Computed values

Crystal	Symmetry	Theory	Volume of the unit cell [Å³]	Number of atoms in the cell
Sn2AuNi	#164	DFT (PBE)	80.94	4